## Sc2TeO6 (space group P42/mnm), Mn on Sc's site
r2SCAN with HSE06 band edges results
emission width at 300 K (electron capture at charge +1): 0.65 eV

## Sr3SbBO3 (space group P6_3/mmc, hexagonal), point defect Sb(O)
r2SCAN with HSE06 band edges results
emission width at 300 K (hole capture at charge -1): 0.40 eV

## Al2ZnO4 spinel (space group Fd-3m, cubic), point defect V(Zn)
HSE06 hybrid DFT results
emission width at 300 K (electron capture at charge -1): 0.79 eV

## Bi3B5O12 (space group Pnma, orthorhombic), point defect V(Bi), Wyckoff position 4c at (0.04, 0.25, 0.19)
r2SCAN+rVV10 with HSE06 band edges results
emission width at 300 K (electron capture at charge -2): 0.79 eV

## Li2CN2 (space group I4/mmm, tetragonal), point defect V(Li)
r2SCAN with HSE06 band edges results
remark: further charges may be stable
emission width at 300 K (electron capture at charge 0): 0.64 eV

## scheelite-type CaSeO4, point defect Cl(O)
r2SCAN with HSE06 band edges results
emission width at 300 K (hole capture at charge 0): 0.76 eV

## YAG (Al5Y3O12), point defect Ti(Y)
HSE06 hybrid DFT results
emission width at 300 K (electron capture at charge +1): 0.71 eV

## melilite-type MgBa2Si2O7, point defect Al(Mg)
r2SCAN with HSE06 band edges results
emission width at 300 K (hole capture at charge 0): 0.76 eV

## ZnSb2O4 (space group P4_2/mbc, tetragonal), point defect F(O), Wyck. 8h, x/a = 0.14, y/b = 0.4, z/c = 0
r2SCAN with HSE06 band edges results
emission width at 300 K (hole capture at charge 0): 0.44 eV

## CuLaSe2 (space group P2_1/c, monoclinic), point defect Mn(Cu)
r2SCAN with HSE06 band edges results
remark: further charges may be stable
emission width at 300 K (hole capture at charge 0): 0.24 eV

## WBaO4 (space group P2_1/c, monoclinic), point defect Cl(O), Wyckoff 4e, x = 0.14, y = 0.75, z = 0.71
r2SCAN with HSE06 band edges results
remark: further charges may be stable
emission width at 300 K (hole capture at charge 0): 0.68 eV

## C12H6Li2O4 (space group P2_1/c, monoclinic), point defect F(O), Wyckoff 4e, x = 0.1, y = 0.67, z = 0.57
r2SCAN+rVV10 with HSE06 band edges results
remark: further charges may be stable
emission width at 300 K (hole capture at charge 0): 0.55 eV

## Ge4SeS3 (space group P-1, triclinic), point defect F(S), Wyckoff 2i, at 0.3 0.81 0.85 in direct coordinates
r2SCAN+rVV10 with HSE06 band edges results
emission width at 300 K (electron capture at charge 0): 0.26 eV

## zincblende ZnSe, point defect Cr(Zn)
HSE06 hybrid DFT results
emission width at 300 K (electron capture at charge +1): 0.33 eV

## BaHfB2O6 (space group R-3c, rhombohedral), point defect Be(B)
r2SCAN with HSE06 band edges results
remark: further charges may be stable
emission width at 300 K (electron capture at charge 0): 0.79 eV

## Ba6SnNb4O18 (space group R-3m), interstitial H
r2SCAN with HSE06 band edges results
emission width at 300 K (hole capture at charge 0): 0.54 eV